{"formula": "monoclinic La4CoBi intermetallic", "sg": "C2/c", "xc": "DFT-r2SCAN", "resistivity–mean free path product along the worst axis [×10⁻¹⁶ Ω m²]": 60.6}
{"formula": "monoclinic InSiTe3", "sg": "C2/m", "xc": "evGW0@PBEsol", "calculated smallest direct gap [eV]": 1.090}
{"formula": "cubic AlTa3N6 (aluminum tantalum nitride)", "sg": "Ia-3", "xc": "DFT-r2SCAN", "calculated Eg^dir [eV]": 0.57}
{"formula": "tetragonal Y2ZnGa intermetallic", "sg": "P4/mmm", "xc": "DFT-r2SCAN", "real part of the dielectric function at 633 nm": -1.3, "ε″(633 nm)": 25}
{"formula": "Ca3Gd4O9", "sg": "R3", "xc": "DFT-r2SCAN", "effective mass of electrons in the (001) plane [m0]": 1.1, "electron effective mass along c [m0]": 3.6}
{"formula": "monoclinic Rb2CaSn2Se4 (rubidium calcium tin selenide)", "sg": "C2/m", "case": "(010) face, 8.3 Å thick layer", "xc": "HSE12s", "calculated smallest direct gap [eV]": 1.737}
{"formula": "cubic Ni6GeO8", "sg": "Fm-3m", "case": "temperature: 300", "xc": "Boltzmann equation in PET-OMat, on a structure that the potential relaxed and DFT didn't", "average lattice thermal conductivity at 300 K from the Boltzmann transport equation with a machine-learned potential [W/m·K]": 10.98, "lattice thermal conductivity along the most conductive direction at 300 K from the Boltzmann transport equation with a machine-learned potential [W/m·K]": 10.98, "lowest principal lattice thermal conductivity (LTC) at 300 K from a phonon BTE calculation with a machine learning potential (MLP) [W/m·K]": 10.98, "MLIP-based Boltzmann-transport lattice thermal conductivity anisotropy (highest/lowest direction) at 300 K": 1.00, "directionally averaged lattice thermal conductivity κL of the isotopically pure crystal at 300 K from the phonon BTE with an ML potential [W/m·K]": 11.15, "mean frequency-normalised phonon linewidth at 300 K from MLIP-based Boltzmann transport [%]": 2.34}
{"formula": "FeCuAl2", "sg": "P4/mmm", "xc": "DFT-r2SCAN", "bare Drude plasma energy [eV]": 4.28, "minimum principal-axis bare plasma energy ħω_p,min [eV]": 4.15, "position of the lowest plasmon resonance [eV]": 18.06, "Q_LSP (−ε′/ε″) at 633 nm": 0.23, "solar energy absorption of an opaque layer [%]": 43, "fraction of daylight transmitted by a 10-nm-thick film [%]": 29}
{"formula": "triclinic Co2B2O5 (cobalt pyroborate)", "sg": "P-1", "case": "Vac_Co× center, Co-rich chemical potentials, position 2i, (x, y, z) = (0.23, 0.22, 0.36)", "xc": "r2SCAN+U", "defect formation energy [eV]": 3.94}
{"formula": "In0.5Ga0.5As0.5P0.5/AlxGa1−xAs (x = 0.375) heterojunction, pseudomorphic on GaAs(001)", "xc": "HSE06 + SOC", "conduction band offset (Al0.375Ga0.625As relative to In0.5Ga0.5As0.5P0.5) [eV]": 0.392, "valence band offset (In0.5Ga0.5As0.5P0.5 relative to Al0.375Ga0.625As) [eV]": 0.101, "calculated band gap Eg of In0.5Ga0.5As0.5P0.5 [eV]": 1.32, "calculated band gap Eg of Al0.375Ga0.625As [eV]": 1.81}
{"formula": "triclinic C8H20Cu4N2O18P4", "sg": "P-1", "xc": "r2SCAN+rVV10", "compression modulus [GPa]": 38}
{"formula": "glassy TaBaGeOx (Ta:Ba:Ge = 75:13:12)", "xc": "r2SCAN+rVV10", "remark": "a learned potential made the glass", "optical dielectric constant": 4.06, "static dielectric constant": 18.0}
{"formula": "monoclinic RbZn(HSeO3)2Cl", "sg": "P2/c", "case": "Vac_O center, 4g site at (0.03, 0.22, 0.93)", "xc": "r2SCAN with HSE06 band edges", "remark": "further charges may be stable", "unpaired-spin count for q = +2": 0.00, "unpaired-spin count for q = +1": 1, "unpaired-spin count for q = 0": 0.00}
{"formula": "rhombohedral MnPS3 (manganese thiophosphate)", "sg": "R-3", "case": "for T = 600 K", "xc": "r2SCAN+rVV10", "lattice thermal conductivity along the a axis [W/m·K]": 3.0, "lattice thermal conductivity κl in the b direction [W/m·K]": 3.0, "κL,c [W/m·K]": 0.84}
{"formula": "Be2SiO4", "sg": "R-3", "xc": "DFT-r2SCAN", "1D u_rms(Be) at 298 K [Å]": 0.068, "1D u_rms(Si) at 298 K [Å]": 0.054, "1D u_rms(O) at 298 K [Å]": 0.065}
{"formula": "La3InO6", "sg": "Cmc21", "xc": "DFT-r2SCAN", "mean atomic volume [A^3/atom]": 16.4}
{"formula": "hexagonal Ti4Pt2AlN2 (titanium platinum aluminum nitride)", "sg": "P6_3/mmc", "xc": "a learned potential, on a structure that the potential relaxed and DFT didn't", "MLIP-relaxed volume (no DFT relaxation) [A^3/atom]": 12.95, "E_f (MLIP energy and geometry, not DFT-relaxed) [eV per atom]": -1.151, "energy relative to competing phases from a machine-learning potential, on a geometry optimized with the potential but not with DFT [meV/atom]": 182}
{"formula": "monoclinic AuAsSe", "sg": "P2_1/c", "xc": "r2SCAN+rVV10", "calculated direct band gap with SOC [eV]": 0.66}
{"formula": "rhombohedral BaMgAu4Ga2 intermetallic", "sg": "R-3m", "xc": "DFT-r2SCAN", "plasma energy [eV]": 5.52, "r.m.s. Fermi speed [×10⁵ m/s]": 7.96, "ρλ [×10⁻¹⁶ Ω m²]": 13.7, "ħω_p,min [eV]": 2.61, "plasma frequency along the direction where it is highest [eV]": 6.51, "ρλ along the most favorable axis [×10⁻¹⁶ Ω m²]": 10.3}
{"formula": "monoclinic NaSnClF2", "sg": "P2_1/m", "xc": "r2SCAN shifted to the HSE06 gap", "long-wavelength refractive index": 1.80, "high-frequency relative permittivity": 3.22, "n(589 nm)": 1.85, "birefringence Δn at long wavelengths": 0.116, "optical anisotropy Δn (589 nm)": 0.133, "Abbe number (νd)": 22}
{"formula": "triclinic C9H7N5", "sg": "P-1", "xc": "DFT-HSE06", "calculated Eg^dir [eV]": 4.66, "calculated band-gap energy (incl. SOC) [eV]": 4.65}
{"formula": "CuAu-ordered copper indium disulfide", "sg": "P-4m2", "xc": "DFT-r2SCAN", "energy offset between the first and second valence bands [eV]": 0.00}
{"formula": "trigonal HfTaSnC (hafnium tantalum tin carbide)", "sg": "P-3m1", "xc": "DFT-r2SCAN", "remark": "metallic, and in good metals electrons carry most of the heat", "Pugh's ratio B/G": 1.74, "vl [km s⁻¹]": 4.82, "transverse sound velocity [km s⁻¹]": 2.75, "Debye-averaged speed of sound [km s⁻¹]": 3.05, "θD [K]": 358, "κL,min [W/m·K]": 0.89}
{"formula": "cubic TiVWMn intermetallic", "sg": "F-43m", "case": "(110) face, 6.4 Å thick layer", "xc": "DFT-r2SCAN", "DOS within ~0.2 eV of EF [states/eV per atom]": 1.323}